Simulation summary

Ba2CdTaO6 [Fm-3m], (110) surface
functional: r2SCAN+rVV10
surface energy γ: 1.12 J/m²

monoclinic Ti₅Os [C2/m, monoclinic], (312̄)-oriented surface
functional: r2SCAN
surface energy γ: 2.21 J/m²

monoclinic La₆Ir₃Pd [P2₁/m, monoclinic], (101̄)-oriented surface
functional: r2SCAN
surface energy γ: 0.64 J/m²

tetragonal MgCdGe₂P₄ [I4̄, tetragonal], (100)-oriented surface
functional: r2SCAN
surface energy γ: 0.88 J/m²